When Ba2B10O17 (P-1) (on the r2SCAN structure) is calculated with LC-ωPBE, the calculated lowest direct bandgap is 13.38 eV.

We ran r²SCAN+rVV10 and r²SCAN on defect chalcopyrite zinc gallium telluride (remark: signs depend on the cell's orientation) and found that its piezoelectric strain tensor component d14 is 1.4 pC/N, its piezoelectric strain tensor component d15 is 1.2 pC/N, its piezoelectric strain tensor component d31 is 0.8 pC/N and its piezoelectric strain tensor component d36 is 2.0 pC/N.

When the (0001) facet of BiRu₂O₆ (P-31m) is calculated with r2SCAN, the r²SCAN adsorption energy of O is 2.106 eV, the r2SCAN Ead(OOH) is 3.72 eV and the atomic oxygen adsorption energy minus OOH adsorption energy from the r²SCAN meta-GGA is -1.61 eV.

When cubic BaF₂ (110) on a rhombohedral RbPrSe₂ (10-14) substrate, lattice match 2 is calculated with r²SCAN+rVV10 with HSE06 band edges (remark: 4f levels left out), the valence band lineup (BaF₂ measured from RbPrSe₂) is -4.98 eV and the conduction band lineup (BaF₂ measured from RbPrSe₂) is 1.34 eV.

When Ca₂Tl₂N (P-3m1) is calculated with r2SCAN, the r2SCAN plasma frequency is 3.48 eV, the ρ(300 K) for 8 nm × 8 nm wire from r2SCAN is 65.6 uOhm cm, the electron-phonon resistivity at 77 K in the Ziman approximation is 18.28 uOhm cm, the τ_Drude (300 K, r2SCAN) is 5.2 fs, the r2SCAN relative temperature coefficient of the electron-phonon resistivity, d(ln ρ)/dT, at 300 K is 0.339 % per K and the maximum-to-minimum directional resistivity ratio from the r²SCAN functional is 202.44.

When Cs₄KHg₃F₁₂ (Im-3m) is calculated with r2SCAN, the total spin magnetic moment with spin-orbit coupling is 0.96 μB per formula unit.

When Ba₃Pd₄In₂ (C2/m) is calculated with r2SCAN, the dNN(Pd–In) is 2.71 Å and the dNN(Ba–Pd) is 3.26 Å.

When Co₂Pt₄AuCu (P4mm) (ε_biax = +1.5% in the (110) plane) is calculated with PBEsol, the cell volume per atom is 14.0 Å³ per atom.

We ran r2SCAN on La2ZrIr4Ga3 (P-4m2) and found that its reflectivity (450 nm) is 48 %, its reflectivity (550 nm) is 48 %, its reflectivity (633 nm) is 47 % and its reflectivity (650 nm) is 48 %.

When RbPdNpSe₃ (P2₁/m) is calculated with r²SCAN+rVV10, the E_form is -1.28 eV/atom.

When stannite AZTS is calculated with WC, the wavenumber of the lowest-lying optical phonon at the Brillouin zone centre (negative if imaginary) is 32.70 cm^-1.

We ran r2SCAN on NdBi2O4Cl (P4/mmm) (at 300 K) and found that its phonon thermal conductivity along the a axis is 8.0 W/m·K, its κL along b is 8.0 W/m·K and its κL,c is 1.1 W/m·K.

We ran r2SCAN on Y247 (Y247) and found that its cell volume per atom is 13.3 Å³ per atom.

We ran r²SCAN+U on Fr₃Pu₂Cl₈ (P-1) and found that its cell volume per atom is 40.3 Å³ per atom.

We ran r2SCAN on K2La(NO3)5·2H2O (Fdd2) and found that its La quadrupolar coupling constant CQ (absolute value) is 10.7 MHz and its max. NQR freq. (La) is 2.22 MHz.

We ran BEEF-vdW on a Bi substitutional on Ge (Bi_Ge) in Fe₂Pt₅Ge (Pbam) (1 in every 4 substituted) and found that its DOS within ~0.4 eV of EF is 1.016 states/eV per atom, its total magnetic moment per cell is 0.003 Bohr magnetons and its maximum atom-resolved spin moment is 3.082 Bohr magnetons.